Simulation summary

Within r2SCAN+rVV10, intermetallic CoNiGaHg [Pmmm, No. 47] (remark: doubtful: it includes the strain energy of another functional's geometry) is found to have a mixing energy relative to CoNiGa2 and CoNiHg2 in the P4/mmm structure of 150.0 meV per atom. Within r2SCAN+U, the strontium chromium molybdenum oxide Sr4CrMoO8 [C2/m, No. 12] is found to have a shear elastic modulus of 79.3 GPa, a Young modulus of 200 GPa, a Poisson ratio of 0.26, a crystallographic density Dx of 5.44 g/cm³, a bulk modulus of 138 GPa and an AU of 0.16. Within r2SCAN, the calcium copper silicide Ca2CuSi [P21/m, No. 11] is found to have a C44 of 30.1 GPa, a C55 of 23.2 GPa, a C66 of 27.8 GPa, a C15 of 11.1 GPa, a C25 of -0.6 GPa and a C35 of -5.8 GPa. TlCu2O2(SeO4)2 [C2/m, No. 12] was studied in r2SCAN, where its magnetic moment at the Cu site equals 0.05 μ_B. the lanthanum zinc silicide La3Zn2Si3 [Cmcm, No. 63] was studied in r2SCAN, where its real part of the relative permittivity at 633 nm equals 2.6 and its imaginary part of the relative permittivity at 633 nm equals 16. Within r2SCAN+U, the strontium manganese chromium oxide Sr2MnCrO6 [Fm-3m, No. 225] is found to have a density of states at the Fermi level of 0.19 per eV per atom. Within r2SCAN with spin–orbit coupling, Ba3CaGe2 [Ibam] (remark: The undoped crystal's own electrons and holes change the coefficient by 10 μV/K or more up to 10¹⁸ per cm³ at 300 K, up to 10¹⁹ at 600 K and up to 10²⁰ at 900 K, and the second set's often at heavier doping and lower temperature too. Those values, of which some even have their sign reversed, hang on the gap, and on giving electrons and holes the same relaxation time. r2SCAN usually makes a gap too narrow. HSE06 gives these bands a gap of 0.33 eV) is found to have a Seebeck coefficient S of the undoped material at 300 K of -128 uV/K, a Seebeck coefficient S of the undoped material at 600 K of -64 uV/K and a Seebeck coefficient S of the undoped material at 900 K of -41 uV/K. Within r2SCAN+rVV10, Y2GeTe [R-3m, No. 166] is found to have a calculated SOC-corrected band gap of 0.00 eV. Within r2SCAN, MgSnP2O7 [P-1] is found to have a C44 of 44.0 GPa, a C55 of 36.5 GPa, a C66 of 19.3 GPa, a C14 of -5.8 GPa, a C15 of 13.3 GPa and a C16 of -11.0 GPa. Bi3InS6 [P21/m] was studied in r2SCAN+rVV10, where its formation energy relative to the convex hull equals 29 meV per atom, its cohesive energy equals 3.38 eV/atom, its crystallographic density Dx equals 6.31 g/cm³ and its ΔEf with SOC equals -0.422 eV/atom. Mo vacancy in 2H-MoS2 [P63/mmc] was studied in r2SCAN (remark: v_Mo(-3) may not be converged), where its (3-/2-) defect level above the top of the valence band equals 1.02 eV. Holes in Al2CTe [I-42d] was studied in HSE06 with spin–orbit coupling, where its Seebeck coefficient α for a doping density of 1e+18/cm³ at 900 K equals 751 uV/K, its Seebeck coefficient α for a doping density of 1e+19/cm³ at 900 K equals 557 uV/K, its Seebeck coefficient α for a doping density of 1e+20/cm³ at 900 K equals 360 uV/K and its Seebeck coefficient α for a doping density of 1e+21/cm³ at 900 K equals 174 uV/K. Within r2SCAN, the titanium iron germanide TiFeGe2 [P4/nmm, No. 129] is found to have a density of states at the Fermi level of 0.44 per eV per atom. Within r2SCAN+rVV10, Ag2Al2Te3Se [C2] is found to have a C11 of 73.6 GPa, a C12 of 44.7 GPa, a C13 of 36.8 GPa, a C22 of 68.8 GPa, a C23 of 45.0 GPa and a C33 of 73.4 GPa. Within r2SCAN+rVV10, Fm-3m Ag(100) on P212121 BaGeO3(001) (remark: this method failed a lab check: work of separation) is found to have a work of separation of 0.630 J/m². Within HSE06 with spin–orbit coupling, free carriers (electrons) in monoclinic Ga2S3 is found to have a largest ratio of power factor to scattering time at 300 K of 5.0 ×10¹⁰ W/(m K² s), a largest ratio of power factor to scattering time at 600 K of 19 ×10¹⁰ W/(m K² s) and a largest ratio of power factor to scattering time at 900 K of 35 ×10¹⁰ W/(m K² s).